r2SCAN run on V6NiGe (space group Pm-3) finished: magnetisation = 0.35 T, spin polarisation at Fermi level = 24 %